DFT results

TlHg2UBr6 in Fm-3m was studied in r2SCAN+U, where its effective mass of electrons equals 16.00 mₑ.
PHSF$_2$ in P2$_1$/c was studied in r2SCAN+rVV10, where its modulus of elasticity in shear equals 6.3 GPa, its Young's modulus equals 15.7 GPa, its ν equals 0.24, its D$_{calc}$ equals 2.15 g/cc, its B equals 9.9 GPa and its elastic anisotropy (universal index) equals 1.4.
Within GGA-PBEsol, AgInGeTe$_2$S$_2$ in C2 (remark: doubtful) is found to have a relative permittivity ε$_r$ (electronic contribution, averaged over directions) of 9.918 and a long-wavelength index of refraction (isotropic average) of 3.149.
CsCeCo$_2$F$_8$ in R$\bar{3}$ was studied in r2SCAN+U, where its ΔE$_{hull}$ equals 135 meV/atom and its D$_{calc}$ equals 4.33 g/cc.